Computed values

r2SCAN gives rhombohedral Rh10BP4 (R-3m) a worst-axis resistivity scaling figure of merit ρ0 × λ of 17.0 ×10⁻¹⁶ Ω m².

r2SCAN predicts that tetragonal InRh2Y (P4/mmm) has a worst-axis resistivity scaling figure of merit ρ0 × λ of 51.5 ×10⁻¹⁶ Ω m².

r2SCAN gives trigonal Au2MgSrSi2 (P-3m1) a worst-axis resistivity scaling figure of merit ρ0 × λ of 19.6 ×10⁻¹⁶ Ω m².

r2SCAN predicts that Zr4Rh5Ir (C2/m) has a worst-axis resistivity scaling figure of merit ρ0 × λ of 29.0 ×10⁻¹⁶ Ω m².

r2SCAN predicts that hexagonal AlIrHf (P-62m) has a worst-axis resistivity scaling figure of merit ρ0 × λ of 32.1 ×10⁻¹⁶ Ω m².

r2SCAN gives tetragonal AuCu12Pt3 (P4/mmm) a worst-axis resistivity scaling figure of merit ρ0 × λ of 11.7 ×10⁻¹⁶ Ω m².

r2SCAN gives orthorhombic Zn2NiBa3 (Pnma) a worst-axis resistivity scaling figure of merit ρ0 × λ of 59.0 ×10⁻¹⁶ Ω m².

r2SCAN predicts that tetragonal Al2PdNb (P4/mmm) has a worst-axis resistivity scaling figure of merit ρ0 × λ of 15.6 ×10⁻¹⁶ Ω m².